Computed values

Cd5OTe4 (space group I-4m2, tetragonal) by r2SCAN+D3(BJ) -> enthalpy of formation -0.6 eV per atom
NiCu2Zn (space group P4/mmm, tetragonal) by vdW-DF-C09 -> enthalpy of formation -0.1 eV per atom
In2AsS (space group P4/mmm, tetragonal) by r2SCAN -> enthalpy of formation -0.4 eV per atom
diammonium hexachloropalladate (space group Fm-3m, cubic) by r2SCAN+rVV10 -> enthalpy of formation -0.7 eV per atom [experimental value: formation enthalpy = -244.2 kcal/mol]
phosphorus(III) fluoride (space group Pnma, orthorhombic) by r2SCAN+rVV10 -> enthalpy of formation -2.5 eV per atom
CsTb2Ag3Se5 (space group Cmcm, orthorhombic) by r2SCAN+rVV10 -> enthalpy of formation -1.3 eV per atom
Tb3CuSnS7 (space group P63, hexagonal) by r2SCAN -> enthalpy of formation -1.7 eV per atom
Cd9O2S7 (space group P-4m2) by r2SCAN+rVV10 -> enthalpy of formation -0.9 eV per atom